Simulation summary

| crystal | space group | method | result |
|---|---|---|---|
| Mn2FeGaN | C2/m | r2SCAN | formation enthalpy -0.33 eV/atom |
| Li3BiO3 | R-3 | r2SCAN | theoretical minimum direct band gap 3.22 eV |